Computed values

Compound & Space group & Functional & Result \\
\hline
Y3CSb & Cmmm & r2SCAN & average atomic basin volume of yttrium from Bader analysis 18.2 Å3; average atomic basin volume of carbon from Bader analysis 19.1 Å3; average atomic basin volume of antimony from Bader analysis 44.6 Å3 \\
MnCO3 & P2/c & r2SCAN+U & average atomic basin volume of manganese from Bader analysis 10.5 Å3; average atomic basin volume of carbon from Bader analysis 3.0 Å3; average atomic basin volume of oxygen from Bader analysis 13.3 Å3 \\
GaAs(100) on top of MoSe$_{2}$(0001), lattice match 2 & - & r2SCAN+rVV10 & W$_{sep}$ 0.325 J/m2; minimum atom–atom distance between film and substrate 2.95 Å; interface dipole 0.270 eV \\
trigonal KAgPuCl$_{6}$ & #163 & r2SCAN+rVV10 shifted to the HSE06 gap & calculated energy difference ΔE (absorption onset minus band gap) 0.00 eV; direct-transition absorption onset at α = 10 × 10⁴ cm⁻¹ 4.05 eV; optical absorption coefficient for vertical transitions at a wavelength of 589 nm 6.7 per μm; limiting efficiency of a 0.5-micrometre-thick solar cell based on the direct absorption spectrum 19.3 % \\